Computed values

Calculations on NiCoSe₂ (space group P3̄m1) with r2SCAN meta-GGA yield a total spin moment of 1.0 μB per formula unit.
Calculations on BaPd₂Si (space group Cmcm) with r2SCAN meta-GGA yield a magnetic moment of 0.00 μB per formula unit.